Computed values

RbMnVCl6 [P312, trigonal] by r2SCAN (remark: another spin order may be lower) -> total spin moment per formula unit 7.00 μB
NaGeRuO5 [C2/c, monoclinic] by r2SCAN -> total magnetic moment 0.00 μB/formula unit
Cd2Mn2SeTe3 [P3m1, trigonal] by HSE06 (remark: not the ground state) -> magnetic moment per formula unit 10.0 μB
LiNbO3-type TiFeO3 by PW91 (remark: other calculations of this phase find no net moment) -> total magnetic moment 4.0 μB per formula unit
Y2S3 [Immm, orthorhombic] by r2SCAN -> magnetic moment per formula unit 0.00 μB
Mn3ZnF8 [P-42m, tetragonal] by PBE (remark: another spin order may be lower) -> magnetic moment per formula unit 5.00 μB
Ba2YInSe5 [Cmc2_1, orthorhombic] by PBE -> total spin moment 0.00 μB/formula unit
HgAu2SiTeS3 [Cm, monoclinic] by r2SCAN+rVV10 -> magnetic moment 0.00 μB per formula unit